DFT results

Compound, Space group, Case, expt., Functional, Remark, Result
perovskite-type NdRh₃B, -, -, -, DFT (r2SCAN), without LO-TO splitting, ω_max(Γ) 469 cm⁻¹
C₄F₆, R3̄m, under 6 GPa pressure, -, HSE06+BSE, -, lowest direct exciton binding energy 4.204 eV; first bright exciton energy EX 6.173 eV; BSE refractive index at 589 nm 1.579
SrInGaSnO₆, R3, at the lattice parameters of SrAlInSnO₆, -, hybrid DFT (HSE06), -, computed E_gap 3.57 eV
Sr₂PtGa, Amm2, -, -, "Meep, on r²SCAN", -, extinction ratio of the wire-grid polariser at a wavelength of 248 nm 16.2 dB; pass-axis transmittance of the wire grid at 248 nm 40 %
GaSiTe₃, P3̄1m, -, -, r²SCAN+rVV10, -, Te 5p PDOS per atom integrated over occupied states 4.2; Te 5p-band center vs. VBM (occupied states) -2.42 eV
CuNi5S8, F-43m, -, -, DFT (r2SCAN), -, volume-normalised absorption cross-section of a small spherical particle in water over 400–700 nm 20 μm²/μm³; volume-normalised absorption cross-section of a small spherical particle in water over 700–1350 nm 5.8 μm²/μm³
(NH4)2CO3·H2O, Pnma, -, -, r²SCAN+rVV10, -, average electron effective mass 0.63 m₀
LuCu₄Ag, F4̄3m, -, -, DFT-LDA, -, G 55 GPa; E 147 GPa
La2Co2Te, P63/mmc, -, -, DFT (r2SCAN), -, Vzz at the La nucleus -9.35 ×10²¹ V/m²; lanthanum electric field gradient (EFG) asymmetry parameter 0.00; magnitude of CQ(La) 46.6 MHz; maximum lanthanum nuclear quadrupole resonance (NQR) frequency 9.98 MHz; Vzz at the Co nucleus 2.71 ×10²¹ V/m²; cobalt electric field gradient (EFG) asymmetry parameter 0.00
Sr3Fe2RhO9, P4/mmm, -, -, r²SCAN+U, -, wavelength of the dip in reflectivity 470 nm; reflectance R(λ_dip) 22 %
Sr3Y2Ge3O12, Ia-3d, -, -, DFT (r2SCAN), -, "bulk/shear modulus ratio 2.01; longitudinal speed of sound 6.13 km s⁻¹; transverse speed of sound 3.36 km s⁻¹; Debye velocity 3.74 km s⁻¹; Debye temperature 461 K; κph,min 1.2 W m⁻¹ K⁻¹"
Ac₂AgSbSe₅, Pnma, -, -, r²SCAN+rVV10, -, total magnetic moment per atom 0.00 μB/atom
AgGaSiSe₄, I4̄, vacant Ag site, -, r²SCAN+rVV10 with HSE06 band edges, -, (0/-) acceptor level above the valence band 0.14 eV; (0/-) acceptor level below the conduction band 2.50 eV
ZrSeS, P2₁/m, at a temperature of 300 K, -, r²SCAN+rVV10, -, cubic-to-harmonic force ratio in percent at classical thermal displacements 18; 100 × τ_4ph⁻¹/τ_total⁻¹ for heat-carrying modes 9; coherence contribution to lattice thermal conductivity in percent 2
L10 CoNi, -, -, -, DFT (r2SCAN), -, width of the photon-energy range with hyperbolic dispersion 0.00 eV; mean interband ε″ (800–2500 nm) 32
BaHgS₂, Pmc2₁, -, density 5.92 g/cm³ (measured density), DFT (r2SCAN), -, ρ 5.87 g/cc; energy relative to the most stable decomposition products -31 meV/atom; cohesive energy (E_coh) 3.49 eV/atom
Cu3Nb2O8, P-1, "(001) surface, ending in half a plane of Cu over O, from the bulk band edges", -, DFT (r2SCAN), -, surface ionization potential (IP) 7.08 eV
Ca₂Ti₃O₈, C2/m, -, -, r²SCAN+rVV10, -, maximum acousto-optic figure of merit M2 for longitudinal waves 0.88 10⁻¹⁵ s³/kg; maximum Brillouin figure of merit n⁷p²/(ρv) 161.8 10⁻⁹ m² s/kg; pressure coefficient of the mean refractive index 1.51 10⁻³ per GPa; stress-optical constant C_max 12.8 per TPa
Cs₃Ga₃C₁₆, P6/mmm, (0001) slab, -, r²SCAN+rVV10, -, specific surface energy 0.30 J m-2
La₄Rh₇Bi₆, Im3̄m, -, -, DFT (r2SCAN), -, CIE L* 73; a* value 3; CIELAB yellow-blue coordinate b* 0.00; chroma C* 3
C₁₆H₁₂N₂S₃, P1̄, -, -, r²SCAN+rVV10, -, C 2p PDOS per atom integrated over occupied states 2.8; C 2p-band center vs. VBM (occupied states) -4.88 eV; H 1s PDOS per atom integrated over occupied states 0.7; H 1s-band center vs. VBM (occupied states) -5.69 eV; N 2p PDOS per atom integrated over occupied states 3.6; N 2p-band center vs. VBM (occupied states) -3.65 eV
Rb₃La₂AcSe₆, C2/m, -, -, r²SCAN+rVV10, -, Vzz at the La nucleus 3.95 ×10²¹ V/m²; lanthanum electric field gradient (EFG) asymmetry parameter 0.00; magnitude of CQ(La) 19.7 MHz; maximum lanthanum nuclear quadrupole resonance (NQR) frequency 4.22 MHz; Vzz at the Ac nucleus 12.4 ×10²¹ V/m²; actinium electric field gradient (EFG) asymmetry parameter 0.00
Ca₂Ni₂In, Immm, -, -, DFT (r2SCAN), -, volume per atom 20.8 Å³ per atom
m-hafnium oxide, -, complex formed by N replacing O and Sr replacing Hf, -, hybrid DFT (HSE06), -, metastable (2+/+) double donor level above the valence band 2.07 eV; metastable (2+/+) double donor level below the conduction band 3.62 eV; metastable (-/2-) double acceptor level above the valence band 2.75 eV; metastable (-/2-) double acceptor level below the conduction band 2.94 eV; metastable (2-/3-) triple acceptor level above the valence band 2.58 eV; metastable (2-/3-) triple acceptor level below the conduction band 3.11 eV
Na2TlMnF8, C2/m, -, -, r²SCAN+U, -, Curie-Weiss temperature θCW -0.64 K
In₂ScAg₃, P4/mmm, -, -, DFT (PBEsol), -, D(E) averaged from about 0.4 eV below to about 0.4 eV above EF 0.499 states/eV per atom
In₄Ga₃O₉(AsO₄), R3, -, -, r²SCAN+rVV10, -, G 39 GPa; E 107 GPa
Rb2Pd4U6Se17, P4/mnc, -, -, r²SCAN+rVV10, -, energy above hull (E_hull) 0.0 meV/atom; cohesive energy (E_coh) 4.76 eV/atom; ρ 7.32 g/cc; E_form (SOC) -1.266 eV/atom
ZrMoNi₂Ge₄, P4mm, -, -, SevenNet-l3i5 (machine-learned potential), doubtful: it relaxed to a cell whose proportions differ from the given one's by over 8%, volume per atom 15.3 Å³ per atom
La3As2P, P-3m1, -, -, hybrid DFT (HSE06), doubtful: the gap is so narrow that the bands may be crossed or inverted, computed smallest direct gap 0.471 eV
Ba₂ZrSe₂S₂, I4/mmm, at a temperature of 300 K, -, r²SCAN+rVV10, -, grain-interior phonon thermal conductivity parallel to a at 100 nm grain size 2.4 W m⁻¹ K⁻¹; intragranular κ_lat along the b axis (grain size 100 nm) 2.4 W m⁻¹ K⁻¹; lattice contribution to the thermal conductivity along c within one grain of size 100 nm 0.95 W m⁻¹ K⁻¹
ordered In₀.₈Al₀.₂P, Imm2, -, -, BEEF-vdW, -, formation energy -0.30 eV/atom